[r2SCAN meta-GGA] triclinic C₂₂H₃₂N₂O₅ (P1): r2SCAN gap without the coupling = 4.51 eV